{"formula": "1T-Se2Sn", "xc": "LDA", "unit cell volume (3 atoms) [Å³]": 74.09}
{"formula": "MgZnCdSe3", "sg": "P1", "xc": "MACE-MPA-0 (machine-learned potential)", "unit-cell volume (12 atoms) [Å³]": 322.6}
{"formula": "Cl5Cs2Tl", "sg": "No. 107", "xc": "r²SCAN", "conventional cell volume (16 atoms) [Å³]": 593.2}
{"formula": "Sc3TiZn4", "sg": "No. 123", "xc": "r²SCAN", "unit cell volume (Z = 1) [Å³]": 141.6, "volume per atom [Å³]": 17.70}
{"formula": "PdSc2Si2", "sg": "No. 127", "xc": "GGA-PBEsol", "unit cell volume [Å³]": 165.3, "number of formula units Z": 2}
{"formula": "Au3CoTa4", "sg": "No. 164", "xc": "r²SCAN", "volume of the conventional unit cell [Å³]": 151.7, "number of atoms in the cell": 8, "volume per atom [Å³]": 18.96}
{"formula": "B82-AlZr2", "xc": "LDA", "conventional cell volume (Z = 2) [Å³]": 116.4}
{"formula": "GaSb3O6", "sg": "P21/c", "xc": "r²SCAN+rVV10", "unit cell volume (40 atoms) [Å³]": 611.6}
{"formula": "AsBaCd2P", "sg": "No. 99", "xc": "GGA-PBEsol", "volume of the conventional unit cell (Z = 1) [Å³]": 144.8}
{"formula": "CaPt4In2Sn", "sg": "R-3m", "xc": "HSEsol+SOC", "volume of the conventional unit cell (hexagonal axes) [Å³]": 432.9, "number of atoms in the cell": 24}
{"formula": "Ba4O6Pb", "sg": "No. 167", "xc": "r²SCAN", "cell volume (hexagonal axes) [Å³]": 1232, "number of atoms in the cell": 66}
{"formula": "Fe4Li5Na3O12", "sg": "No. 1", "xc": "r²SCAN+U", "conventional cell volume [Å³]": 228.7, "number of formula units Z": 1}